Sr6CaSn(BO3)6 in R-3, #148, n-type conduction by r²SCAN+SOC => 600 K Seebeck coefficient when doped to 1e+18 carriers per cubic centimeter -534 μV K⁻¹, 600 K Seebeck coefficient when doped to 1e+19 carriers per cubic centimeter -338 μV K⁻¹, 600 K Seebeck coefficient when doped to 1e+20 carriers per cubic centimeter -156 μV K⁻¹, 600 K Seebeck coefficient when doped to 1e+21 carriers per cubic centimeter -32 μV K⁻¹
ZnGa2Te3Se in P1, #1, n-type conduction by r²SCAN+SOC => 600 K Seebeck coefficient when doped to 1e+18 carriers per cubic centimeter -427 μV K⁻¹, 600 K Seebeck coefficient when doped to 1e+19 carriers per cubic centimeter -242 μV K⁻¹, 600 K Seebeck coefficient when doped to 1e+20 carriers per cubic centimeter -134 μV K⁻¹, 600 K Seebeck coefficient when doped to 1e+21 carriers per cubic centimeter -71 μV K⁻¹
La2Hf2O7 (lanthanum hafnate) in Cmc21, #36, valence-band holes by r²SCAN+SOC (remark: The holes are so heavy that they may hop rather than move in bands, which the calculation assumes) => 600 K Seebeck coefficient when doped to 1e+18 carriers per cubic centimeter 799 μV K⁻¹, 600 K Seebeck coefficient when doped to 1e+19 carriers per cubic centimeter 600 μV K⁻¹, 600 K Seebeck coefficient when doped to 1e+20 carriers per cubic centimeter 403 μV K⁻¹, 600 K Seebeck coefficient when doped to 1e+21 carriers per cubic centimeter 210 μV K⁻¹
Ba4Ti3O10 in I4/mmm, #139, n-type conduction by r²SCAN+SOC => 600 K Seebeck coefficient when doped to 1e+18 carriers per cubic centimeter -602 μV K⁻¹, 600 K Seebeck coefficient when doped to 1e+19 carriers per cubic centimeter -404 μV K⁻¹, 600 K Seebeck coefficient when doped to 1e+20 carriers per cubic centimeter -208 μV K⁻¹, 600 K Seebeck coefficient when doped to 1e+21 carriers per cubic centimeter -59 μV K⁻¹
Ca3GeO in Pnma, #62, valence-band holes by r²SCAN+SOC (remark: The undoped crystal's own electrons and holes change the coefficient by 10 μV/K or more up to 10¹⁸ per cm³ at 600 K and up to 10¹⁹ at 900 K, and the second set's often at heavier doping and lower temperature too. Those values hang on the gap, and on giving electrons and holes the same relaxation time. r2SCAN usually makes a gap too narrow. HSE06 gives these bands a gap of 0.65 eV) => 600 K Seebeck coefficient when doped to 1e+18 carriers per cubic centimeter 346 μV K⁻¹, 600 K Seebeck coefficient when doped to 1e+19 carriers per cubic centimeter 277 μV K⁻¹, 600 K Seebeck coefficient when doped to 1e+20 carriers per cubic centimeter 134 μV K⁻¹, 600 K Seebeck coefficient when doped to 1e+21 carriers per cubic centimeter 51 μV K⁻¹
GeB3 in Imma, #74, valence-band holes by r²SCAN+SOC => 600 K Seebeck coefficient when doped to 1e+18 carriers per cubic centimeter 739 μV K⁻¹, 600 K Seebeck coefficient when doped to 1e+19 carriers per cubic centimeter 541 μV K⁻¹, 600 K Seebeck coefficient when doped to 1e+20 carriers per cubic centimeter 345 μV K⁻¹, 600 K Seebeck coefficient when doped to 1e+21 carriers per cubic centimeter 161 μV K⁻¹
ZnScRhO4 in Imma, #74, valence-band holes by HSE06+SOC => 600 K Seebeck coefficient when doped to 1e+18 carriers per cubic centimeter 703 μV K⁻¹, 600 K Seebeck coefficient when doped to 1e+19 carriers per cubic centimeter 506 μV K⁻¹, 600 K Seebeck coefficient when doped to 1e+20 carriers per cubic centimeter 312 μV K⁻¹, 600 K Seebeck coefficient when doped to 1e+21 carriers per cubic centimeter 146 μV K⁻¹
WMo2Se6 in P3m1, #156, valence-band holes by r²SCAN+SOC (remark: The undoped crystal's own electrons and holes change the coefficient by 10 μV/K or more up to 10¹⁸ per cm³ at 900 K, and the second set's often at heavier doping and lower temperature too. Those values hang on the gap, and on giving electrons and holes the same relaxation time. r2SCAN usually makes a gap too narrow. HSE06 gives these bands a gap of 1.30 eV) => 600 K Seebeck coefficient when doped to 1e+18 carriers per cubic centimeter 576 μV K⁻¹, 600 K Seebeck coefficient when doped to 1e+19 carriers per cubic centimeter 380 μV K⁻¹, 600 K Seebeck coefficient when doped to 1e+20 carriers per cubic centimeter 192 μV K⁻¹, 600 K Seebeck coefficient when doped to 1e+21 carriers per cubic centimeter 70 μV K⁻¹
Cs2Te5 in Cmcm, electrons by HSE06+SOC => 600 K Seebeck coefficient when doped to 1e+18 carriers per cubic centimeter -562 μV K⁻¹, 600 K Seebeck coefficient when doped to 1e+19 carriers per cubic centimeter -365 μV K⁻¹, 600 K Seebeck coefficient when doped to 1e+20 carriers per cubic centimeter -185 μV K⁻¹, 600 K Seebeck coefficient when doped to 1e+21 carriers per cubic centimeter -65 μV K⁻¹
Ba2Bi2O7 in Imma, electrons by r²SCAN+SOC (remark: The undoped crystal's own electrons and holes change the coefficient by 10 μV/K or more up to 10¹⁸ per cm³ at 600 K and up to 10¹⁹ at 900 K, and the second set's often at heavier doping and lower temperature too. Those values hang on the gap, and on giving electrons and holes the same relaxation time. r2SCAN usually makes a gap too narrow. HSE06 gives these bands a gap of 1.47 eV) => 600 K Seebeck coefficient when doped to 1e+18 carriers per cubic centimeter -433 μV K⁻¹, 600 K Seebeck coefficient when doped to 1e+19 carriers per cubic centimeter -254 μV K⁻¹, 600 K Seebeck coefficient when doped to 1e+20 carriers per cubic centimeter -96 μV K⁻¹
PbAlO(BO3) in Pnma, electrons by r²SCAN+SOC => 600 K Seebeck coefficient when doped to 1e+18 carriers per cubic centimeter -708 μV K⁻¹, 600 K Seebeck coefficient when doped to 1e+19 carriers per cubic centimeter -510 μV K⁻¹, 600 K Seebeck coefficient when doped to 1e+20 carriers per cubic centimeter -312 μV K⁻¹, 600 K Seebeck coefficient when doped to 1e+21 carriers per cubic centimeter -123 μV K⁻¹
ScInO3 in Pnma, #62, valence-band holes by HSE06+SOC => 600 K Seebeck coefficient when doped to 1e+18 carriers per cubic centimeter 679 μV K⁻¹, 600 K Seebeck coefficient when doped to 1e+19 carriers per cubic centimeter 481 μV K⁻¹, 600 K Seebeck coefficient when doped to 1e+20 carriers per cubic centimeter 287 μV K⁻¹, 600 K Seebeck coefficient when doped to 1e+21 carriers per cubic centimeter 124 μV K⁻¹
CsNbN2 in Fd-3m, #227, n-type conduction by r²SCAN+SOC => 600 K Seebeck coefficient when doped to 1e+18 carriers per cubic centimeter -543 μV K⁻¹, 600 K Seebeck coefficient when doped to 1e+19 carriers per cubic centimeter -346 μV K⁻¹, 600 K Seebeck coefficient when doped to 1e+20 carriers per cubic centimeter -168 μV K⁻¹, 600 K Seebeck coefficient when doped to 1e+21 carriers per cubic centimeter -76 μV K⁻¹
BaLaCuTeSe2 in Cmcm, electrons by r²SCAN+SOC => 600 K Seebeck coefficient when doped to 1e+18 carriers per cubic centimeter -542 μV K⁻¹, 600 K Seebeck coefficient when doped to 1e+19 carriers per cubic centimeter -345 μV K⁻¹, 600 K Seebeck coefficient when doped to 1e+20 carriers per cubic centimeter -161 μV K⁻¹, 600 K Seebeck coefficient when doped to 1e+21 carriers per cubic centimeter -43 μV K⁻¹
PtCr2O8 in C2/m, #12, n-type conduction by r²SCAN+SOC (remark: The undoped crystal's own electrons and holes change the coefficient by 10 μV/K or more up to 10¹⁹ per cm³ at 900 K, and the second set's often at heavier doping and lower temperature too. Those values hang on the gap, and on giving electrons and holes the same relaxation time. r2SCAN usually makes a gap too narrow. HSE06 gives these bands a gap of 2.12 eV) => 600 K Seebeck coefficient when doped to 1e+18 carriers per cubic centimeter -698 μV K⁻¹, 600 K Seebeck coefficient when doped to 1e+19 carriers per cubic centimeter -502 μV K⁻¹, 600 K Seebeck coefficient when doped to 1e+20 carriers per cubic centimeter -306 μV K⁻¹, 600 K Seebeck coefficient when doped to 1e+21 carriers per cubic centimeter -129 μV K⁻¹
InSe3 in P1, #1, n-type conduction by HSE06+SOC => 600 K Seebeck coefficient when doped to 1e+18 carriers per cubic centimeter -551 μV K⁻¹, 600 K Seebeck coefficient when doped to 1e+19 carriers per cubic centimeter -354 μV K⁻¹, 600 K Seebeck coefficient when doped to 1e+20 carriers per cubic centimeter -172 μV K⁻¹, 600 K Seebeck coefficient when doped to 1e+21 carriers per cubic centimeter -46 μV K⁻¹
ordered BaSe0.25S0.75 in Cmmm, #65, n-type conduction by HSE06+SOC => 600 K Seebeck coefficient when doped to 1e+18 carriers per cubic centimeter -588 μV K⁻¹, 600 K Seebeck coefficient when doped to 1e+19 carriers per cubic centimeter -391 μV K⁻¹, 600 K Seebeck coefficient when doped to 1e+20 carriers per cubic centimeter -201 μV K⁻¹, 600 K Seebeck coefficient when doped to 1e+21 carriers per cubic centimeter -63 μV K⁻¹
α-titanium nitride iodide, n-type conduction by HSE06+SOC => 600 K Seebeck coefficient when doped to 1e+18 carriers per cubic centimeter -390 μV K⁻¹, 600 K Seebeck coefficient when doped to 1e+19 carriers per cubic centimeter -315 μV K⁻¹, 600 K Seebeck coefficient when doped to 1e+20 carriers per cubic centimeter -124 μV K⁻¹
SrCaMgAs2 in Cmc21, #36, n-type conduction by r²SCAN+SOC => 600 K Seebeck coefficient when doped to 1e+18 carriers per cubic centimeter -488 μV K⁻¹, 600 K Seebeck coefficient when doped to 1e+19 carriers per cubic centimeter -293 μV K⁻¹, 600 K Seebeck coefficient when doped to 1e+20 carriers per cubic centimeter -123 μV K⁻¹, 600 K Seebeck coefficient when doped to 1e+21 carriers per cubic centimeter -52 μV K⁻¹
RbAl(NH2)4 in P4/n, holes by r²SCAN+SOC (remark: The holes are so heavy that they may hop rather than move in bands, which the calculation assumes) => 600 K Seebeck coefficient when doped to 1e+18 carriers per cubic centimeter 805 μV K⁻¹, 600 K Seebeck coefficient when doped to 1e+19 carriers per cubic centimeter 606 μV K⁻¹, 600 K Seebeck coefficient when doped to 1e+20 carriers per cubic centimeter 408 μV K⁻¹, 600 K Seebeck coefficient when doped to 1e+21 carriers per cubic centimeter 207 μV K⁻¹
fergusonite YNbO4 in C2/c, holes by HSE06+SOC => 600 K Seebeck coefficient when doped to 1e+18 carriers per cubic centimeter 731 μV K⁻¹, 600 K Seebeck coefficient when doped to 1e+19 carriers per cubic centimeter 533 μV K⁻¹, 600 K Seebeck coefficient when doped to 1e+20 carriers per cubic centimeter 338 μV K⁻¹, 600 K Seebeck coefficient when doped to 1e+21 carriers per cubic centimeter 168 μV K⁻¹
L12 ZrPt3 in Pm-3m, #221, n-type conduction by r²SCAN+SOC (remark: The undoped crystal's own electrons and holes change the coefficient by 10 μV/K or more up to 10²¹ per cm³ at 300 K, up to 10²¹ at 600 K and up to 10²¹ at 900 K, and the second set's often at heavier doping and lower temperature too. Those values hang on the overlap, and on giving electrons and holes the same relaxation time. HSE06 gives these bands no gap) => 600 K Seebeck coefficient when doped to 1e+18 carriers per cubic centimeter -20 μV K⁻¹, 600 K Seebeck coefficient when doped to 1e+19 carriers per cubic centimeter -20 μV K⁻¹, 600 K Seebeck coefficient when doped to 1e+20 carriers per cubic centimeter -22 μV K⁻¹, 600 K Seebeck coefficient when doped to 1e+21 carriers per cubic centimeter -32 μV K⁻¹
Y2WO6 (yttrium oxytungstate) in P2/c, #13, valence-band holes by r²SCAN+SOC (remark: The holes are so heavy that they may hop rather than move in bands, which the calculation assumes) => 600 K Seebeck coefficient when doped to 1e+18 carriers per cubic centimeter 810 μV K⁻¹, 600 K Seebeck coefficient when doped to 1e+19 carriers per cubic centimeter 612 μV K⁻¹, 600 K Seebeck coefficient when doped to 1e+20 carriers per cubic centimeter 414 μV K⁻¹, 600 K Seebeck coefficient when doped to 1e+21 carriers per cubic centimeter 220 μV K⁻¹
SrGa4O7 in Pmn21, #31, n-type conduction by r²SCAN+SOC => 600 K Seebeck coefficient when doped to 1e+18 carriers per cubic centimeter -452 μV K⁻¹, 600 K Seebeck coefficient when doped to 1e+19 carriers per cubic centimeter -258 μV K⁻¹, 600 K Seebeck coefficient when doped to 1e+20 carriers per cubic centimeter -97 μV K⁻¹
BaZrTeO6 in P-31c, #163, valence-band holes by r²SCAN+SOC => 600 K Seebeck coefficient when doped to 1e+18 carriers per cubic centimeter 770 μV K⁻¹, 600 K Seebeck coefficient when doped to 1e+19 carriers per cubic centimeter 572 μV K⁻¹, 600 K Seebeck coefficient when doped to 1e+20 carriers per cubic centimeter 374 μV K⁻¹, 600 K Seebeck coefficient when doped to 1e+21 carriers per cubic centimeter 178 μV K⁻¹
YbGa2 in P63/mmc, electrons by r²SCAN+SOC (remark: The undoped crystal's own electrons and holes change the coefficient by 10 μV/K or more up to 10²¹ per cm³ at 300 K, up to 10²¹ at 600 K and up to 10²¹ at 900 K, and the second set's often at heavier doping and lower temperature too. Those values hang on the overlap, and on giving electrons and holes the same relaxation time. r2SCAN can close a real gap) => 600 K Seebeck coefficient when doped to 1e+18 carriers per cubic centimeter -72 μV K⁻¹, 600 K Seebeck coefficient when doped to 1e+19 carriers per cubic centimeter -72 μV K⁻¹, 600 K Seebeck coefficient when doped to 1e+20 carriers per cubic centimeter -72 μV K⁻¹, 600 K Seebeck coefficient when doped to 1e+21 carriers per cubic centimeter -65 μV K⁻¹
SrSiP2 in I-42d, #122, valence-band holes by HSE06+SOC => 600 K Seebeck coefficient when doped to 1e+18 carriers per cubic centimeter 481 μV K⁻¹, 600 K Seebeck coefficient when doped to 1e+19 carriers per cubic centimeter 286 μV K⁻¹, 600 K Seebeck coefficient when doped to 1e+20 carriers per cubic centimeter 118 μV K⁻¹
ordered W0.5Mo0.5O3 in R3m, #160, n-type conduction by r²SCAN+SOC => 600 K Seebeck coefficient when doped to 1e+18 carriers per cubic centimeter -699 μV K⁻¹, 600 K Seebeck coefficient when doped to 1e+19 carriers per cubic centimeter -501 μV K⁻¹, 600 K Seebeck coefficient when doped to 1e+20 carriers per cubic centimeter -306 μV K⁻¹, 600 K Seebeck coefficient when doped to 1e+21 carriers per cubic centimeter -143 μV K⁻¹
α-iron tetraphosphide, n-type conduction by r²SCAN+SOC (remark: The undoped crystal's own electrons and holes change the coefficient by 10 μV/K or more up to 10¹⁸ per cm³ at 900 K, and the second set's often at heavier doping and lower temperature too. Those values hang on the gap, and on giving electrons and holes the same relaxation time. r2SCAN usually makes a gap too narrow) => 600 K Seebeck coefficient when doped to 1e+18 carriers per cubic centimeter -682 μV K⁻¹, 600 K Seebeck coefficient when doped to 1e+19 carriers per cubic centimeter -485 μV K⁻¹, 600 K Seebeck coefficient when doped to 1e+20 carriers per cubic centimeter -294 μV K⁻¹, 600 K Seebeck coefficient when doped to 1e+21 carriers per cubic centimeter -137 μV K⁻¹
ordered AgAlTe0.5Se1.5 in C2, #5, n-type conduction by HSE06+SOC => 600 K Seebeck coefficient when doped to 1e+18 carriers per cubic centimeter -355 μV K⁻¹, 600 K Seebeck coefficient when doped to 1e+19 carriers per cubic centimeter -171 μV K⁻¹, 600 K Seebeck coefficient when doped to 1e+20 carriers per cubic centimeter -53 μV K⁻¹
Rb2NaRhF6 in Fm-3m, #225, valence-band holes by r²SCAN+SOC (remark: The holes are so heavy that they may hop rather than move in bands, which the calculation assumes) => 600 K Seebeck coefficient when doped to 1e+18 carriers per cubic centimeter 835 μV K⁻¹, 600 K Seebeck coefficient when doped to 1e+19 carriers per cubic centimeter 636 μV K⁻¹, 600 K Seebeck coefficient when doped to 1e+20 carriers per cubic centimeter 438 μV K⁻¹, 600 K Seebeck coefficient when doped to 1e+21 carriers per cubic centimeter 236 μV K⁻¹
Ca2MgMoO6 in P21/c, #14, valence-band holes by HSE06+SOC (remark: The holes are so heavy that they may hop rather than move in bands, which the calculation assumes) => 600 K Seebeck coefficient when doped to 1e+18 carriers per cubic centimeter 880 μV K⁻¹, 600 K Seebeck coefficient when doped to 1e+19 carriers per cubic centimeter 682 μV K⁻¹, 600 K Seebeck coefficient when doped to 1e+20 carriers per cubic centimeter 484 μV K⁻¹, 600 K Seebeck coefficient when doped to 1e+21 carriers per cubic centimeter 290 μV K⁻¹